Compound, Space group, Functional, Remark, Result
Ta₂Au, P4/nmm, MACE-MPA-0 (machine-learned potential), -, unit-cell volume (Z = 2) 106.5 Å³
NaCaScBr6, P312, r2SCAN+rVV10, -, volume of the conventional unit cell 272.9 Å³; number of atoms in the cell 9; volume per atom 30.32 Å³
Mn2Fe3Al3, Pmmm, PBEsol, doubtful: it relaxed to a cell whose proportions differ from the given one's by over 8%, unit cell volume 97.23 Å³; number of formula units Z 1; volume per atom 12.15 Å³
Au2HgSnSeTe3, Cm, vdW-DF3-opt2, "doubtful: the cells may differ in a second way, such as a distortion that only some of them made, so their differences needn't come from the stated change", volume of the conventional unit cell 503.8 Å³; number of atoms in the cell 16
C10H10BCl3CuF4N2S2, P-1, r2SCAN+rVV10, -, unit cell volume (Z = 2) 794.0 Å³
HfPtCu₂, P4/mmm, SCAN, -, cell volume 58.80 Å³; number of formula units Z 1
GeSc₂Se₂Te₂, Imm2, PBEsol, -, unit cell volume 355.0 Å³; number of atoms in the cell 14
Rb₄In₂S₅, P1̄, r2SCAN+rVV10, -, volume of the unit cell (Z = 2) 684.9 Å³
Ti₃Ag₃Ir₂, R3̄m, r2SCAN, -, "unit cell volume (hexagonal axes, Z = 3) 380.8 Å³"
Mo₂Ru₂CP₃, P3m1, r2SCAN, -, unit cell volume 105.5 Å³; number of atoms in the cell 8
PbIBr, P3m1, rev-vdW-DF2, -, unit-cell volume 116.4 Å³; number of formula units Z 1; volume per atom 38.79 Å³
EuCr₂B₆, Immm, r2SCAN, -, volume of the conventional unit cell 167.4 Å³; number of formula units Z 2; volume per atom 9.300 Å³
SrMo₂O₇, P1̄, r2SCAN, -, unit cell volume (80 atoms) 1130 Å³
BaCaCuAl, R3m, r2SCAN+rVV10, -, "unit cell volume (hexagonal axes, Z = 3) 395.6 Å³"
Ta₂GaAl, Pmmm, SevenNet-0 (machine-learned potential), doubtful: it relaxed to a cell whose proportions differ from the given one's by over 8%, volume of the conventional unit cell 66.28 Å³; number of formula units Z 1
Sc6Zn6Sn2Si, C2/m, OFR2, -, conventional cell volume 542.4 Å³; number of formula units Z 2; volume per atom 18.08 Å³
sudovikovite (PtSe₂), -, vdW-DF-C09, -, volume of the conventional unit cell 60.97 Å³; number of formula units Z 1
hexagonal LiO, P6₃/mmc, vdW-DF3-opt2, -, conventional cell volume 64.78 Å³; number of atoms in the cell 8
NbMoO₅, I4mm, CHGNet 0.3.0 (machine-learned potential), -, cell volume V 267.1 Å³; number of formula units Z 2; volume per atom 19.08 Å³
LaGe₃, R3̄m, r2SCAN, -, "volume of the unit cell (hexagonal axes, 36 atoms) 790.6 Å³"
TbB₂, P6/mmm, vdW-DF3-opt2, -, volume of the conventional unit cell 36.33 Å³; number of formula units Z 1
Hg₃Zn₄Te₇, R3m, MACE-MPA-0 (machine-learned potential), -, "volume of the unit cell (hexagonal axes, 42 atoms) 1377 Å³"
Al₁₆Ti₇NbO₄₀, Fmm2, r2SCAN, -, unit cell volume 2619 Å³; number of atoms in the cell 256; volume per atom 10.23 Å³
Ba₂Au₅In₃, Ibam, r2SCAN, -, cell volume 1034 Å³; number of formula units Z 4
TiNi₂, Cmcm, r2SCAN, -, volume of the unit cell (Z = 4) 145.3 Å³
HfZrSn₂O₈, I4̄, PBE, -, cell volume 280.6 Å³; number of atoms in the cell 24; volume per atom 11.69 Å³
Mg₂Cd₂SeTe₃, Fmm2, LDA, -, volume of the conventional unit cell 1010 Å³; number of atoms in the cell 32
NbV2In, P4/mmm, r2SCAN+rVV10, -, volume of the unit cell 65.35 Å³; number of atoms in the cell 4
α-Sm, -, optB86b-vdW, -, unit cell volume (hexagonal axes) 291.4 Å³; number of atoms in the cell 9
MgMn4Rh5, P4/mmm, r2SCAN, -, unit cell volume (Z = 1) 140.1 Å³; volume per atom 14.01 Å³
Li₅AsO, F4̄3m, PBEsol, -, unit cell volume (28 atoms) 419.0 Å³
wurtzite InP, P6₃mc, CHGNet 0.3.0 (machine-learned potential), -, cell volume (4 atoms) 105.6 Å³; volume per atom 26.41 Å³